Compound, Symmetry, Method, Result
BrClH2Li4O2, No. 6, SevenNet-l3i5 (machine-learned potential), cell volume 128.9 Å³; number of formula units Z 1; volume per atom 12.89 Å³
Pb2ZrTiO6, I4mm, SevenNet-0 (machine-learned potential), cell volume (20 atoms) 284.7 Å³; volume per atom 14.24 Å³
MgN2, No. 139, PET-MAD-S 1.6 (machine-learned potential), cell volume 59.18 Å³; number of atoms in the cell 6; volume per atom 9.864 Å³
Cd2HgTe4Zn, No. 6, DFT-LDA, cell volume 255.6 Å³; number of formula units Z 1; volume per atom 31.95 Å³
RbSc2TlSe4, P-6m2, PET-OMAD-S (machine-learned potential), cell volume (Z = 1) 205.9 Å³; volume per atom 25.74 Å³
NaGeAs, P63mc, r2SCAN meta-GGA, cell volume 140.7 Å³; number of atoms in the cell 6
HgB2ZrO6, R-3, MACE-MPA-0 (machine-learned potential), "cell volume (hexagonal axes, Z = 3) 355.8 Å³"
HfTi2Pd4Sb4, Ama2, DFT (PBEsol), cell volume (Z = 4) 931.9 Å³
CSi3, No. 164, r2SCAN meta-GGA, cell volume 117.8 Å³; number of formula units Z 2
Al3NbRu3Ti, No. 25, DFT (PBEsol), cell volume (Z = 1) 116.5 Å³
AuCuV3, No. 107, r2SCAN meta-GGA, cell volume (10 atoms) 136.6 Å³; volume per atom 13.66 Å³
V3NbN4, Pmm2, DFT (PBEsol), cell volume (Z = 1) 71.72 Å³
Co6Pt2FeNi, Amm2, PET-OMat-S (machine-learned potential), cell volume 241.1 Å³; number of atoms in the cell 20
Ca2Ge3InIr2, No. 8, r2SCAN meta-GGA, cell volume 315.4 Å³; number of formula units Z 2
Hf2MgTi, No. 123, HSE06 hybrid DFT, cell volume 85.33 Å³; number of atoms in the cell 4; volume per atom 21.33 Å³
NZr, No. 71, DFT (PBE), cell volume (4 atoms) 48.55 Å³